First-principles data

With r²SCAN+rVV10, we obtain for AlGeTe3 (space group Cmc21) a resistivity times mean free path along worst axis of 79.3 ×10⁻¹⁶ Ω m². Calculations on CrRh<sub>2</sub>O<sub>6</sub> (space group P4<sub>2</sub>/mnm, no. 136) with r2SCAN yield a resistivity times mean free path along worst axis of 33.9 ×10⁻¹⁶ Ω m² and a spin polarisation of current of 84 %. With r²SCAN+rVV10, we obtain for Sr<sub>3</sub>Pt<sub>2</sub>Sb<sub>4</sub> (space group C2/m, no. 12) a resistivity times mean free path along worst axis of 56.7 ×10⁻¹⁶ Ω m². Calculations on CaPtAl<sub>9</sub> (space group P6<sub>3</sub>/mmc, no. 194) with r2SCAN yield a resistivity times mean free path along worst axis of 21.1 ×10⁻¹⁶ Ω m². With r²SCAN+rVV10, we obtain for La<sub>2</sub>SbSe<sub>5</sub> (space group Pbam, no. 55) a resistivity times mean free path along worst axis of 175 ×10⁻¹⁶ Ω m². Calculations on Au7GaAl2 (space group C2/c) with r2SCAN yield a resistivity times mean free path along worst axis of 19.0 ×10⁻¹⁶ Ω m². Calculations on Cu2TiSn (space group Pmmn) with r2SCAN yield a resistivity times mean free path along worst axis of 22.5 ×10⁻¹⁶ Ω m². With r2SCAN, we obtain for Ba<sub>3</sub>Rh<sub>2</sub>Ga<sub>4</sub> (space group C2/m, no. 12) a resistivity times mean free path along worst axis of 44.5 ×10⁻¹⁶ Ω m².